Calculated properties

Task: estimate the DFT (r2SCAN) result for tetragonal Tl$_4$BaSBr$_4$ (No. 87).
Answer: total spin moment 0.00 μB per formula unit